Simulation summary

[r²SCAN] ScZrCu2 [Cmcm]: unit cell volume = 275.7 Å³, number of atoms in the cell = 16
[r²SCAN] Ni6In2C [Fm-3m]: unit cell volume = 425.2 Å³, number of formula units Z = 4
[r²SCAN] Sc2CoAlO6 [R3]: unit cell volume (hexagonal axes, Z = 3) = 293.7 Å³
[r²SCAN] CdThF6 [Cmmm, No. 65]: unit cell volume = 400.3 Å³, number of atoms in the cell = 32, volume per atom = 12.51 Å³
[r²SCAN] InGa4AlP6 [P3m1, No. 156]: unit cell volume (Z = 1) = 254.2 Å³
[r²SCAN+D3(BJ)] ZrCl2 [Fmm2]: unit cell volume (Z = 4) = 260.2 Å³, volume per atom = 21.68 Å³
[r²SCAN] 211 MAX phase Ti2AlC: unit cell volume (8 atoms) = 110.9 Å³, volume per atom = 13.86 Å³
[r²SCANh] Ag15InSn7TcSe8S16 [P1]: unit cell volume (48 atoms) = 1229 Å³
[r²SCAN] Ni2Hg15O3 [C2/m]: unit cell volume (40 atoms) = 839.2 Å³
[r²SCAN-L] Ca2Sc2Si2O [I4/mmm]: unit cell volume (Z = 2) = 283.3 Å³
[r²SCAN] chalcopyrite In0.5Ga0.5P: unit cell volume = 365.1 Å³, number of atoms in the cell = 16, volume per atom = 22.82 Å³
[optB86b-vdW] LaCoIn5 [P4/mmm]: unit cell volume = 163.4 Å³, number of formula units Z = 1
[PBE0] chalcopyrite ZnGeAs2 [I-42d]: unit cell volume (Z = 4) = 363.4 Å³
[PET-OMat-S+D3(BJ) (machine-learned potential)] Li3AgCu2P2S8 [C2]: unit cell volume (32 atoms) = 586.1 Å³
[r²SCAN+rVV10] Y3InO [P-1]: unit cell volume = 255.8 Å³, number of atoms in the cell = 10
[HSE06] rhombohedral KNbO3 [R3m]: unit cell volume (hexagonal axes, 15 atoms) = 194.5 Å³
[GFN1-xTB (tight binding)] W6Mo [Fmmm, No. 69]: unit cell volume (28 atoms) = 484.0 Å³, volume per atom = 17.29 Å³
[HSE06] Ba3BeN2Se [P4/mmm, No. 123]: unit cell volume (Z = 1) = 178.5 Å³
[PBE] NiFe [P4/nmm]: unit cell volume (Z = 2) = 45.13 Å³, volume per atom = 11.28 Å³
[SevenNet-0 (machine-learned potential)] Ta2NbIr [Fm-3m, No. 225]: unit cell volume (Z = 4) = 272.2 Å³
[r²SCAN] LaRh5Ge2 [Immm, No. 71]: unit cell volume = 268.3 Å³, number of formula units Z = 2, volume per atom = 16.77 Å³
[r²SCAN+D3(BJ)] CdI2-type hafnium disulfide: unit cell volume = 66.55 Å³, number of atoms in the cell = 3
[r²SCAN] NiAuZn [P4mm, No. 99]: unit cell volume = 81.90 Å³, number of formula units Z = 2, volume per atom = 13.65 Å³
[PBEsol] Na2LiTe3 [Cmcm]: unit cell volume (24 atoms) = 698.4 Å³